DFT results

amorphous MgSiAlOx (Mg:Si:Al = 44:38:18) / DFT-HSE06 (remark: a learned potential made the glass) / calculated Eg (with band tails) 5.274 eV
amorphous SiAlOx (Si:Al = 54:46) / DFT-HSE06 (remark: a learned potential made the glass) / calculated Eg (with band tails) 5.584 eV
amorphous Al40Si33Sc27 oxide / DFT-HSE06 (remark: a learned potential made the glass) / calculated Eg (with band tails) 5.634 eV
amorphous Mg-Si-O-N (cation ratio Mg:Si = 53:47, N/(N+O) = 0.05) / DFT-r2SCAN (remark: a learned potential made the glass) / calculated Eg (with band tails) 3.878 eV
amorphous AlSiTaOx (Al:Si:Ta = 52:24:24) / DFT-HSE06 (remark: a learned potential made the glass) / calculated Eg (with band tails) 5.077 eV